Task: estimate the DFT (r2SCAN) result for H_{i} in monoclinic ordered RuSb0.25As0.75 (space group Pm).
Answer: change of the cell's net moment with one H atom added 0.99 μB

Task: estimate the r²SCAN+rVV10 result for H_{i} in monoclinic ordered RhSb0.25As0.75 (space group Pm).
Answer: change of the cell's net moment with one H atom added 0.00 μB